Simulation summary

According to DFT-r2SCAN, Y3Pt2PdIn2Sn in Amm2 has a volume of the conventional unit cell (Z = 2) of 389.2 Å³.

At the DFT-r2SCAN level, MnFeCo3Ni3 in C2/m (remark: doubtful) shows a volume of the conventional unit cell of 178.7 Å³, a number of atoms in the cell of 16 and a volume per atom of 11.17 Å³.

According to DFT-PBEsol, CaCNSb in R3m has a volume of the conventional unit cell (hexagonal axes) of 270.8 Å³ and a number of atoms in the cell of 12.

At the DFT-PBEsol level, Ca2Pd2Ag in C2/c shows a volume of the conventional unit cell of 420.9 Å³ and a number of atoms in the cell of 20.